Simulation summary

Compound & Space group & Theory & Result \\
\hline
Pm-3m SrTiO3(100) on Pnma CaZrO3(010) & - & r2SCAN+rVV10 & work of separation 2.96 J/m²; shortest distance across 1.92 Å; interface dipole 1.74 eV \\
skutterudite cobalt triarsenide & - & PBE+D3 & energy of formation -0.33 eV per atom \\
CsSrAlSe$_{3}$ & Cmcm, orthorhombic & r2SCAN+rVV10 shifted to the HSE06 gap & refractive index at long wavelengths 2.07; electronic permittivity 4.29; refractive index at 589 nm 2.16; birefringence at long wavelengths 0.041; birefringence at 589 nm 0.048; onset of direct absorption at 1 per μm 3.25 eV \\
ZnNpO4 & Cmmm & r2SCAN+U & electrons per atom (filled shells, O 2p) 4.6; band centre from the valence band top (filled shells, O 2p) -2.55 eV \\